DFT results

InAlO3 (space group R3c), -2% biaxial strain in the (10-10) plane
functional: r²SCAN
strain energy: 8.919 meV/atom
mean in-plane stress σ_∥ (positive = tensile): -7.159 GPa

CaLaO2(O2) (space group No. 8)
functional: r²SCAN
per-atom electron population of the occupied La(5d) states: 1.2
occupied La 5d band center relative to the valence band maximum: -2.13 eV
per-atom electron population of the occupied La(4f) states: 0.2
occupied La 4f band center relative to the valence band maximum: -1.41 eV
per-atom electron population of the occupied O(2p) states: 4.6
occupied O 2p band center relative to the valence band maximum: -2.61 eV

RbCrIO6 (space group No. 5)
functional: r²SCAN
maximum spin moment within an atomic sphere: 1.62 μB

LaYNi2Al4 (space group Amm2)
functional: r²SCAN
La 5d PDOS at E_F (states/eV/La atom): 0.82
La 4f PDOS at E_F (states/eV/La atom): 0.057
Y 4d PDOS at E_F (states/eV/Y atom): 0.65
Ni 3d PDOS at E_F (states/eV/Ni atom): 0.28
Al 3p PDOS at E_F (states/eV/Al atom): 0.32